Computed values

1. layered perovskite Rb2MgF4, hole carriers: HSE06+SOC (remark: The holes are so heavy that they may hop rather than move in bands, which the calculation assumes) thermoelectric power (TEP) at 600 K with doping of 1e+18 per cubic centimetre 920 uV/K, thermoelectric power (TEP) at 600 K with doping of 1e+19 per cubic centimetre 722 uV/K, thermoelectric power (TEP) at 600 K with doping of 1e+20 per cubic centimetre 524 uV/K, thermoelectric power (TEP) at 600 K with doping of 1e+21 per cubic centimetre 326 uV/K